r2SCAN predicts that trigonal Pt-In compound Pt2In3 (P-3m1) has an E_form of -0.60 eV atom⁻¹.